Q: What does DFT-r2SCAN give for Ti4ZnB4 (titanium zinc boride) (space group Immm, #71)?
A: The ω_log is 38.3 meV and the λ⟨ω²⟩ (r2SCAN) is 497 meV².